DFT results

- BiGa2BO6 [C2/c]: r2SCAN electric field gradient Vzz at Bi -24.9 ×10²¹ V/m², electric field gradient asymmetry η at the bismuth nucleus 0.95, Bi quadrupolar coupling magnitude 254 MHz, Bi NQR frequency ν_NQR (highest line) 39.1 MHz, electric field gradient Vzz at Ga 9.09 ×10²¹ V/m², electric field gradient asymmetry η at the gallium nucleus 0.23
- BaPdInGe2 [I4mm]: r2SCAN electric field gradient Vzz at Ba 1.21 ×10²¹ V/m², electric field gradient asymmetry η at the barium nucleus 0.00, Ba quadrupolar coupling magnitude 6.90 MHz, Ba NQR frequency ν_NQR (highest line) 3.45 MHz, electric field gradient Vzz at Pd -0.79 ×10²¹ V/m², electric field gradient asymmetry η at the palladium nucleus 0.00